Compound & Space group & Theory & Result \\
\hline
In7NP3As3 & R3m & GFN1-xTB (tight binding) & cell volume V (hexagonal axes) 1074 Å³; number of atoms in the cell 42; volume per atom 25.56 Å³ \\
Sm4GaSbS9 & Aea2 & r2SCAN & unit cell volume 2765 Å³; number of formula units Z 8 \\
ordered Hf0.5Zr0.5N & C2/m & SevenNet-l3i5 (machine-learned potential) & conventional cell volume (16 atoms) 191.6 Å³ \\
Sc2CoAs & Amm2 & HSE06 & unit cell volume (Z = 2) 137.7 Å³ \\
TaV3Cu2 & P1 & PBEsol & unit cell volume (Z = 1) 79.97 Å³ \\
BiRu2O7 & I212121 & r2SCAN & cell volume V (Z = 4) 528.4 Å³; volume per atom 13.21 Å³ \\
Pb2SSe & R-3m & PBE & volume of the conventional unit cell (hexagonal axes) 342.5 Å³; number of formula units Z 3; volume per atom 28.54 Å³ \\
Ag9Cu & P4/m & PBEsol & unit cell volume 161.6 Å³; number of formula units Z 1 \\
NbCoSi & F-43m & PET-OMat-S (machine-learned potential) & conventional cell volume (12 atoms) 179.9 Å³ \\
Au2RuMoO6 & P3 & r2SCAN & unit cell volume 804.6 Å³; number of atoms in the cell 60 \\
BaScZn & P4/mmm & r2SCAN & conventional cell volume (6 atoms) 176.7 Å³ \\
Rb2LiMoF6 & Fm-3m & CHGNet 0.3.0+D3(BJ) (machine-learned potential) & unit cell volume (40 atoms) 609.2 Å³ \\
FeTaS4 & Cmmm & PBE & conventional cell volume 218.3 Å³; number of atoms in the cell 12 \\
Zr2ReIn & P4/mmm & PBEsol & cell volume 78.00 Å³; number of atoms in the cell 4 \\
GaB5N5P & P3m1 & r2SCAN+rVV10 & cell volume 111.1 Å³; number of atoms in the cell 12; volume per atom 9.257 Å³ \\
ferroelectric tin hypothiodiphosphate & - & PBE+D3 & volume of the unit cell 440.2 Å³; number of formula units Z 2 \\
ordered BeBr1.5I0.5 & P1 & LDA & unit-cell volume (6 atoms) 159.6 Å³ \\
filled Re3B-type V3PN & - & r2SCAN+rVV10 & unit cell volume 218.2 Å³; number of atoms in the cell 20; volume per atom 10.91 Å³ \\
ordered Cs0.5Rb0.5LiO & C2/m & optB86b-vdW & volume of the conventional unit cell (24 atoms) 427.0 Å³ \\
TiNiSi2 & P4/nmm & r2SCAN+rVV10 & unit-cell volume (8 atoms) 105.1 Å³ \\
ordered RbMg0.5Cd0.5F3 & Fm-3m & PBEsol & unit cell volume (40 atoms) 603.1 Å³ \\
indium disilicate & C2/m & PBE & cell volume (Z = 2) 274.5 Å³ \\
RhSeI & P3m1 & r2SCAN+rVV10 & unit-cell volume (3 atoms) 73.26 Å³ \\
CaTi5O11 & Pnma & r2SCAN & cell volume V 807.2 Å³; number of atoms in the cell 68 \\
Cd2ReO4 & Imm2 & r2SCAN & unit-cell volume 368.8 Å³; number of formula units Z 4 \\
Ga2Te2S & Cc & r2SCAN+rVV10 & unit-cell volume (20 atoms) 546.8 Å³; volume per atom 27.34 Å³ \\
Sr2(CO3)(SeO3) & P21/m & r2SCAN & unit cell volume 285.4 Å³; number of formula units Z 2; volume per atom 14.27 Å³ \\
HfZrSnS3Se3 & Cm & rev-vdW-DF2 & cell volume (18 atoms) 436.4 Å³; volume per atom 24.24 Å³ \\
RbLuMgSe3 & Cmcm & r2SCAN+rVV10 & conventional cell volume (Z = 4) 682.1 Å³ \\
AlTa4Te4 & Pbam & rev-vdW-DF2 & unit cell volume 939.6 Å³; number of atoms in the cell 36 \\
SiGe3 & P3m1 & PET-MAD-S 1.6 (machine-learned potential) & cell volume 177.2 Å³; number of formula units Z 2; volume per atom 22.15 Å³ \\
ordered Cd0.25Zn0.75O & P3m1 & r2SCAN & unit-cell volume 102.5 Å³; number of atoms in the cell 8 \\